First-principles data

HfSb (space group P63/mmc) by DFT (r2SCAN) -> net magnetic moment per f.u. 0.00 Bohr magnetons
SrTlV2F11 (space group I4/m) by PBE+U -> net magnetic moment 0.00 μB/formula unit
MnMo17S36 (space group Amm2) by r²SCAN+rVV10 (remark: the magnetic order is undecided) -> magnetic moment 1.00 μB/formula unit
thallium periodate (space group I41/a) by hybrid DFT (HSE06) -> net magnetisation 0.00 μB per formula unit
NiCu4P2 (space group R-3m) by r²SCAN+rVV10 -> net magnetisation 0.00 μB per formula unit
Bi2OS2 (space group P4/nmm) by rev-vdW-DF2 -> magnetic moment 0.00 μB/formula unit
AlWO4 (space group C2/m) by DFT (r2SCAN) -> magnetic moment per formula unit 0.00 μB
Ta5N6 (space group P-62m) by DFT (r2SCAN) -> net moment 0.00 μB/formula unit
Pa3O5Cl5 (space group Amm2) by r²SCAN+rVV10 -> net moment per formula unit 0.00 μB
H4CoO2Br2 (space group C2/m) by DFT-PBEsol (remark: other calculations of this phase find no net moment) -> net moment per formula unit 3.00 μB
CsDyBeTe3 (space group Cmcm) by hybrid DFT (HSE06) (remark: 4f moments left out) -> magnetic moment 0.00 μB per formula unit
Tl2LaBr5 (space group Pbam) by DFT-PBE -> total spin moment 0.00 μB per formula unit
CsNbI4Cl2 (space group C2) by HSEsol -> magnetic moment per formula unit 0.00 μB
CeRuAsO (space group P4/nmm) by r²SCAN+SOC -> magnetic moment 0.69 μB/formula unit
GdInCl6 (space group C2/c) by rev-vdW-DF2 (remark: another spin order may be lower) -> magnetic moment 7.00 μB per formula unit
RuCoPtNi (space group Pmmm) by DFT-PBEsol (remark: doubtful; another spin order may be lower) -> total spin moment 2.85 μB/formula unit
Ca3SbN (space group Pm-3m) by r²SCAN+rVV10 -> net magnetic moment 0.00 μB/formula unit
TiSnO4 (space group I41md) by DFT (r2SCAN) -> total magnetic moment per formula unit 0.00 μB
TiGe2O6 (space group Cc) by DFT (r2SCAN) -> magnetic moment 0.00 μB/formula unit
LiBiSeI2 (space group P3c1) by r²SCAN+D4 -> total spin moment per formula unit 0.00 μB
Cs2Ca4SiAs2 (space group I4/mmm) by DFT (r2SCAN) -> total spin moment 0.00 μB per formula unit
MnFeGa (space group Pnma) by hybrid DFT (HSE06) -> net moment 6.49 μB/formula unit
Y3Co8Sn4 (space group P63mc) by DFT (r2SCAN) (remark: the magnetic order is undecided) -> magnetic moment per formula unit 0.00 μB
TlScCr2O8 (space group C2/m) by r²SCAN+U -> magnetic moment 0.00 μB/formula unit
Ag2CoMnO4 (space group I-4m2) by WC (remark: another spin order may be lower) -> net magnetisation 5.74 μB per formula unit
SrZn2As2 (space group P-3m1) by DFT (r2SCAN) -> magnetic moment per formula unit 0.00 μB
SmPtGe2 (space group Immm) by DFT (r2SCAN) (remark: 4f moments left out) -> net magnetisation 0.00 μB per formula unit
Mn3Ga (space group Fm-3m) by r²SCAN+rVV10 (remark: not the ground state) -> net moment per formula unit 10.75 μB
CaNi4Al8 (space group I4/mmm) by DFT-PBE -> net magnetic moment 0.00 μB/formula unit
Ti4O5 (space group Im-3m) by DFT (r2SCAN) -> total magnetic moment per formula unit 0.00 μB
InAl2N3 (space group Cmc21) by r²SCAN+rVV10 -> net moment 0.00 μB/formula unit
silver bismuth selenide (space group Fd-3m) by r²SCAN+rVV10 -> total spin moment 0.00 μB/formula unit